{"formula": "CuAsP", "sg": "P21/c", "xc": "r²SCAN", "formation energy [eV/atom]": -0.08}
{"formula": "Mg4CuAg2", "sg": "R-3m", "xc": "SevenNet-0 (machine-learned potential)", "formation energy [eV/atom]": -0.12}
{"formula": "orthorhombic ordered Hg₀.₆Zn₀.₄Te", "sg": "Imm2, no. 44", "xc": "r²SCAN", "formation energy [eV/atom]": -0.34}
{"formula": "Sc2CrPd9", "sg": "P4/mmm", "xc": "r²SCAN", "formation energy [eV/atom]": -0.62}
{"formula": "triclinic O1 V8", "sg": "P-1, no. 2", "xc": "r2SCAN+rVV10", "formation energy [eV/atom]": -0.54}
{"formula": "Fr2Ag2TiS4", "sg": "P42/mcm", "xc": "r2SCAN+rVV10", "formation energy [eV/atom]": -1.17}
{"formula": "orthorhombic Ga3 La4 Rh1", "sg": "Pmm2, no. 25", "xc": "r²SCAN", "formation energy [eV/atom]": -0.69}
{"formula": "monoclinic Cu3 Mn3 O16 Te2", "sg": "Cm, no. 8", "xc": "r2SCAN+U", "formation energy [eV/atom]": -1.20}
{"formula": "Cd3Mg3SSe5", "sg": "P3m1", "xc": "vdW-DF-cx", "formation energy [eV/atom]": -0.97}
{"formula": "orthorhombic Ag2 Be1 Pb1 Te4", "sg": "Ama2, no. 40", "xc": "PET-MAD-S 1.6 (machine-learned potential)", "formation energy [eV/atom]": -0.18}
{"formula": "tetragonal Ca2 Fe1 Pt3 Si4", "sg": "P-4m2, no. 115", "xc": "r²SCAN", "formation energy [eV/atom]": -0.86}
{"formula": "rhombohedral Ag4 In1 P10", "sg": "R3m, no. 160", "xc": "r²SCAN", "formation energy [eV/atom]": -0.07}
{"formula": "hexagonal As2 P1 Sr3", "sg": "P-62m, no. 189", "xc": "HSE06", "formation energy [eV/atom]": -1.20}
{"formula": "tetragonal Ag1 Cl6 Cs2 Sn1", "sg": "I4/mmm, no. 139", "xc": "r2SCAN+rVV10", "formation energy [eV/atom]": -1.64}
{"formula": "monoclinic C3 In3 Sc4 Y2", "sg": "C2/c, no. 15", "xc": "r²SCAN", "formation energy [eV/atom]": -0.65}
{"formula": "tetragonal In1 Zn1 Zr2", "sg": "P4/mmm, no. 123", "xc": "BLYP", "formation energy [eV/atom]": -0.23}